First-principles data

Crystal, Symmetry, Case, Theory, Remark, Result
NiSe2Br, C2/m, -, r²SCAN+rVV10, -, interband ε2 (3 eV) 8.0; interband ε2 (5 eV) 4.4
YSc5Al6, Immm, -, r2SCAN, -, states at the Fermi level per eV per atom of its element (Y 4d) 0.44; states at the Fermi level per eV per atom of its element (Sc 3d) 0.52; states at the Fermi level per eV per atom of its element (Al 3p) 0.097
ScNb3Ru4, Pmmm, -, r2SCAN, -, interband ε2 (0.5 eV) 71; interband ε2 (0.75 eV) 40; interband ε2 (1 eV) 32; interband ε2 (1.25 eV) 27; interband ε2 (1.5 eV) 24; interband ε2 (2 eV) 29
V6GeSi, Pm-3, (210) surface, r2SCAN, -, work function 4.2 eV
PaTa3O10, Fddd, -, r2SCAN, -, energy above hull 0.0 meV/atom; cohesive energy 7.49 eV/atom; density 8.18 g/cm³; formation energy with spin-orbit coupling -3.298 eV/atom
C15H11NO2S, P-1, -, r²SCAN+rVV10, -, "electrons per atom (filled shells, C 2p) 2.8; band centre from the valence band top (filled shells, C 2p) -4.60 eV; electrons per atom (filled shells, H 1s) 0.7; band centre from the valence band top (filled shells, H 1s) -5.28 eV; electrons per atom (filled shells, O 2p) 4.6; band centre from the valence band top (filled shells, O 2p) -3.47 eV"
Ag2Pb3Br8, C2/m, -, r²SCAN+rVV10, -, energy above hull 44 meV/atom; cohesive energy 2.94 eV/atom; density 5.75 g/cm³; formation energy with spin-orbit coupling -0.754 eV/atom
Nb9Te8, P1, -, r2SCAN, -, states at the Fermi level 0.50 per eV per atom
CuNbAl2, P4/mmm, -, PET-OMat-S (machine-learned potential), -, lowest optical phonon at the zone centre (negative if imaginary) 132.7 cm⁻¹
BaZnTeO5, C2/c, -, r2SCAN, -, theoretical least direct gap 2.20 eV; theoretical band gap with spin-orbit coupling 2.20 eV
TlHgMnCl5, C2/c, -, r²SCAN+U+rVV10, -, distance to the next valence band of its spin 0.00 eV
Nb3GaC2, P63/mmc, -, PET-OMAD-S (machine-learned potential), without LO-TO splitting, highest zone-center phonon 629 cm-1
Au4Zn3, Im-3m, -, r2SCAN, -, plasma frequency 8.04 eV; rms Fermi velocity 11.8 ×10⁵ m/s; resistivity times mean free path 9.55 ×10⁻¹⁶ Ω m²
Sn4ZrS9Te, P3m1, -, BEEF-vdW, -, volume 26 Å³/atom
MnPt3Te8, R-3m, -, r²SCAN+rVV10, -, exfoliation energy 22.8 meV/Å²; exfoliation energy 103 meV/atom; exfoliation energy from a better stacking 26.9 meV/Å²; layer work function 4.76 eV
γ-Na2B4O7, P-1, -, r2SCAN, -, electron mass (at 20° from [110]) 0.57 m_e; electron mass (at 20° from [1−10]) 0.60 m_e; electron mass (at 9° from [111]) 0.74 m_e